Computed values

We ran r2SCAN+U on UCa2K3O6 [C2/m] and found that its highest phonon frequency is 622 cm-1, its mean phonon frequency is 262 cm-1, its Debye temperature of the mean phonon frequency is 503 K, its widest phonon gap is 46 cm-1, its zero point energy is 48.8 meV/atom and its isochoric specific heat at 298 K is 0.484 J/(g K).
When GaCoTeO6 [P42nm] is calculated with r2SCAN+U, the highest phonon frequency is 804 cm-1, the mean phonon frequency is 435 cm-1, the Debye temperature of the mean phonon frequency is 834 K, the widest phonon gap is 82 cm-1, the zero point energy is 80.9 meV/atom and the isochoric specific heat at 298 K is 0.441 J/(g K).